| compound | space group | theory | remark | magnetic moment per formula unit [μB] |
|---|---|---|---|---|
| Li2BeTeBr2 | P63mc, no. 186 | r2SCAN | - | 0.00 |
| Mg3Cu2O5 | R-3m | PBE | another spin order may be lower | 2.0 |